compound	space group	system	theory	phonon frequency at 50% of cumulative κ_lat (grain size 100 nm) [cm⁻¹]	phonon frequency at 90% of cumulative κ_lat (grain size 100 nm) [cm⁻¹]
Ba4PdP2	I-42d	at 600 K	r²SCAN+rVV10	33	89